## MgNi2Bi4 [Cmcm]
r2SCAN+rVV10 results
Ni 3d projected DOS at the Fermi level (states/eV per Ni atom): 0.46
Bi 6s projected DOS at the Fermi level (states/eV per Bi atom): 0.027
Bi 6p projected DOS at the Fermi level (states/eV per Bi atom): 0.42

## FeS2O6 (iron(II) dithionate) [P-1]
r2SCAN+U results
ω_max: 1282 cm^-1
highest LO phonon frequency at Γ: 1277 cm^-1
centroid of the phonon DOS: 475 cm^-1
Debye temp. (from avg. phonon frequency): 911 K
largest gap in the phonon spectrum: 182 cm^-1
ZPE: 88.3 meV/atom

## MnAl2 [P4/mmm], keeping the MnGa2 lattice
r²SCAN results
net magnetization: 0.62 μB per atom

## AgAl3 [Pmmn], (010) surface, 8.0 Å film
PBEsol results
calculated VBM–CBM gap: 0.00 eV

## ScFePH [P4/nmm]
r²SCAN results
enthalpy of formation: -0.86 eV atom⁻¹

## LaIrGa6 [P4/mmm]
r²SCAN results
calculated E_g (with SOC): 0.00 eV

## Ba2PbZr3O9 [C2]
HSE06 results
calculated VBM–CBM gap: 4.78 eV

## NbMoS2Se2 [Cm], atomically thin sheet, 1 ML
r2SCAN+D3(BJ) results
cleaving energy: 0.50 J m-2

## AgPt2Se3 [P-3m1], electrons
r2SCAN + spin-orbit coupling results
remark: The undoped crystal's own electrons and holes change the coefficient by 10 μV/K or more up to 10¹⁸ per cm³ at 300 K, up to 10¹⁹ at 600 K and up to 10²⁰ at 900 K, and the second set's often at heavier doping and lower temperature too. Those values hang on the gap, and on giving electrons and holes the same relaxation time. r2SCAN usually makes a gap too narrow. HSE06 gives these bands a gap of 0.55 eV
peak thermoelectric power factor per relaxation time at 300 K for a thermopower magnitude of 100 μV/K or more: 21 ×10¹⁰ W/(m K² s)

## defect chalcopyrite CdAl2Te4
r2SCAN+rVV10 shifted to the HSE06 gap results
refractive index perpendicular to the c axis at 589 nm: 2.95
refractive index for 589 nm light polarised parallel to the c-axis: 2.94

## Y3Si5 on Si(001), with segregated Au
r²SCAN results
interfacial energy σ: 0.79 J m-2

## La2Ru2Si2B [C2/m]
r²SCAN results
perceptual lightness L*: 73
redness (a*): -3
CIE 1976 b* coordinate: 2
CIELAB chroma C*: 3